Simulation summary

When VTa3Nb2C6 (vanadium tantalum niobium carbide) [No. 156] is calculated with GGA-PBEsol, the cell volume V (12 atoms) is 127.4 Å³ and the volume per atom is 10.62 Å³.
We ran vdW-DF2 on the Ru-Pt compound Ru2Pt [No. 189] and found that its cell volume V (Z = 2) is 93.95 Å³ and its volume per atom is 15.66 Å³.
We ran r²SCAN on half-Heusler LuPtBi [F-43m] and found that its cell volume V is 288.8 Å³ and its number of formula units Z is 4.
When BaSrHfTiO6 [No. 47] is calculated with GGA-PBEsol, the cell volume V is 131.3 Å³ and the number of formula units Z is 1.
When Cs2AgCl (cesium silver chloride) [No. 63] is calculated with GGA-PBEsol, the cell volume V is 677.2 Å³ and the number of formula units Z is 4.
We ran PET-OMat-S (machine-learned potential) on the La-Ga-Sn compound La3Ga4Sn2 [No. 12] and found that its cell volume V is 472.1 Å³ and its number of formula units Z is 2.
We ran EAM (force field) on the Zr-Ti-Co-Cu compound Zr2TiCo3Cu6 [No. 69] (remark: doubtful: it relaxed to a cell whose proportions differ from the given one's by over 8%) and found that its cell volume V is 638.4 Å³ and its number of formula units Z is 4.
We ran r2SCAN+rVV10 on BaSr2Sb2 (barium strontium antimonide) [No. 164] and found that its cell volume V (Z = 1) is 210.2 Å³.
We ran r²SCAN on AlZr3O3N3 [R-3] and found that its cell volume V (hexagonal axes, Z = 6) is 717.6 Å³ and its volume per atom is 11.96 Å³.
We ran r2SCAN+rVV10 on GaSnBiTe (gallium tin bismuth telluride) [No. 160] and found that its cell volume V (hexagonal axes, Z = 3) is 407.6 Å³.
We ran r2SCAN+rVV10 on Na4AsI [I41/amd] and found that its cell volume V (24 atoms) is 726.5 Å³ and its volume per atom is 30.27 Å³.
When Ga4As3Bi [P-43m] is calculated with GGA-PBEsol, the cell volume V is 198.3 Å³ and the number of formula units Z is 1.
We ran GGA-PBE on Na2Sn2O3 (sodium tin oxide) [No. 166] and found that its cell volume V (hexagonal axes) is 395.0 Å³ and its number of atoms in the cell is 21.
We ran PBEsol+D3(BJ) on Sr2CaBr6 (strontium calcium bromide) [No. 12] and found that its cell volume V is 568.8 Å³, its number of atoms in the cell is 18 and its volume per atom is 31.60 Å³.
When Pb2BiTaO6 (lead bismuth tantalum oxide) [No. 123] is calculated with SevenNet-0 (machine-learned potential), the cell volume V (Z = 1) is 156.9 Å³.
We ran optB88-vdW on BaBiSe3 [Imma] and found that its cell volume V is 667.7 Å³, its number of atoms in the cell is 20 and its volume per atom is 33.39 Å³.
We ran HSE on KB6 (potassium boride) [No. 221] and found that its cell volume V is 74.48 Å³ and its number of formula units Z is 1.
We ran r²SCAN on CaGe [P21/c] and found that its cell volume V (16 atoms) is 392.6 Å³ and its volume per atom is 24.54 Å³.
When Nb4CN3 [No. 42] is calculated with OFR2, the cell volume V (Z = 4) is 348.9 Å³ and the volume per atom is 10.90 Å³.
We ran r2SCAN+rVV10 on Na3La2NpTe6 [C2/m] and found that its cell volume V (24 atoms) is 808.1 Å³ and its volume per atom is 33.67 Å³.
We ran SevenNet-l3i5 (machine-learned potential) on SnGe [P2] and found that its cell volume V is 286.3 Å³ and its number of formula units Z is 6.
When Ga4SbN3 [No. 215] is calculated with SCAN, the cell volume V (Z = 1) is 120.8 Å³.
We ran r²SCAN on AuGaI4 [I-4] and found that its cell volume V (Z = 2) is 478.6 Å³ and its volume per atom is 39.88 Å³.
When Li2MgSnSe4 (lithium magnesium tin selenide) [No. 31] is calculated with r2SCAN+rVV10, the cell volume V is 405.9 Å³ and the number of formula units Z is 2.